## ZrPtAl (space group P-62c, hexagonal)
r²SCAN results
plasma energy ħω_p: 2.09 eV
r.m.s. Fermi speed: 2.04 ×10⁵ m/s
electrical resistivity times electron MFP: 27.1 ×10⁻¹⁶ Ω m²
minimum plasma energy ħω_p: 1.20 eV
maximum plasma frequency: 3.20 eV
resistivity scaling figure of merit ρλ for the best axis: 12.9 ×10⁻¹⁶ Ω m²

## BaPd2In2 (space group P4/nmm, tetragonal)
r²SCAN results
plasma energy ħω_p: 4.21 eV
r.m.s. Fermi speed: 5.64 ×10⁵ m/s
electrical resistivity times electron MFP: 16.7 ×10⁻¹⁶ Ω m²
minimum plasma energy ħω_p: 3.00 eV
maximum plasma frequency: 4.70 eV
resistivity scaling figure of merit ρλ for the best axis: 13.1 ×10⁻¹⁶ Ω m²

## Sr3Pd4Sn2 (space group C2/m, monoclinic)
r²SCAN results
plasma energy ħω_p: 3.75 eV
r.m.s. Fermi speed: 5.10 ×10⁵ m/s
electrical resistivity times electron MFP: 20.6 ×10⁻¹⁶ Ω m²
minimum plasma energy ħω_p: 1.46 eV
maximum plasma frequency: 5.37 eV
resistivity scaling figure of merit ρλ for the best axis: 11.6 ×10⁻¹⁶ Ω m²

## TmCoGe2 (space group Cmcm, orthorhombic)
r²SCAN results
plasma energy ħω_p: 4.75 eV
r.m.s. Fermi speed: 6.04 ×10⁵ m/s
electrical resistivity times electron MFP: 13.5 ×10⁻¹⁶ Ω m²
minimum plasma energy ħω_p: 2.65 eV
maximum plasma frequency: 5.90 eV
resistivity scaling figure of merit ρλ for the best axis: 9.07 ×10⁻¹⁶ Ω m²

## Ba3Ca (space group P2/m, monoclinic)
r²SCAN results
plasma energy ħω_p: 1.79 eV
r.m.s. Fermi speed: 2.60 ×10⁵ m/s
minimum plasma energy ħω_p: 1.58 eV
maximum plasma frequency: 2.05 eV

## Y2InB2 (space group Cmmm, orthorhombic)
r²SCAN results
plasma energy ħω_p: 4.64 eV
r.m.s. Fermi speed: 5.39 ×10⁵ m/s
electrical resistivity times electron MFP: 13.5 ×10⁻¹⁶ Ω m²
minimum plasma energy ħω_p: 2.46 eV
maximum plasma frequency: 6.42 eV
resistivity scaling figure of merit ρλ for the best axis: 7.28 ×10⁻¹⁶ Ω m²

## SrMgAu (space group P-62m, hexagonal)
r²SCAN results
plasma energy ħω_p: 3.68 eV
r.m.s. Fermi speed: 4.76 ×10⁵ m/s
electrical resistivity times electron MFP: 18.9 ×10⁻¹⁶ Ω m²
minimum plasma energy ħω_p: 3.25 eV
maximum plasma frequency: 4.40 eV
resistivity scaling figure of merit ρλ for the best axis: 15.2 ×10⁻¹⁶ Ω m²

## Pd8Ga2Sn (space group C2/m, monoclinic)
r²SCAN results
plasma energy ħω_p: 5.14 eV
r.m.s. Fermi speed: 6.65 ×10⁵ m/s
electrical resistivity times electron MFP: 13.3 ×10⁻¹⁶ Ω m²
minimum plasma energy ħω_p: 4.83 eV
maximum plasma frequency: 5.69 eV
resistivity scaling figure of merit ρλ for the best axis: 11.3 ×10⁻¹⁶ Ω m²